| Compound | Symmetry | Method | Lowest photon energy with direct absorption coefficient α_dir ≥ 1 μm⁻¹ [eV] | Calculated absorption edge offset above Eg [eV] | Lowest photon energy with direct absorption coefficient α_dir ≥ 10 μm⁻¹ [eV] | α_dir(589 nm) [per μm] | Maximum theoretical PV efficiency for a 0.5-micrometer-thick absorber (direct absorption only) [%] |
|---|---|---|---|---|---|---|---|
| C4H15N5O5S | No. 2 | r2SCAN+rVV10 shifted to the HSE06 gap | 5.83 | 0.04 | 5.92 | 0.00 | 0.0 |
| Cs3VO2S2 | Imm2 | r2SCAN+rVV10 shifted to the HSE06 gap | 3.52 | 0.07 | 3.62 | 0.00 | 1.1 |
| TlHIF7 | No. 2 | r2SCAN shifted to the HSE06 gap + spin-orbit coupling | 5.45 | 0.02 | 5.61 | 0.00 | 0.0 |
| K2LaCeO4 | No. 10 | r2SCAN+U shifted to the HSE06 gap | 2.96 | 0.17 | 6.09 | 0.00 | 4.8 |
| LaGdO2Br2 | P4mm | r2SCAN+rVV10 shifted to the HSE06 gap | 5.47 | 0.10 | 5.79 | 0.00 | 0.0 |
| Cs2NbF7 | No. 15 | r2SCAN shifted to the HSE06 gap | 7.05 | 0.32 | 7.56 | 0.00 | 0.0 |
| Ba4InNbO8 | No. 65 | r2SCAN shifted to the HSE06 gap | 4.92 | 0.32 | 5.14 | 0.00 | 0.0 |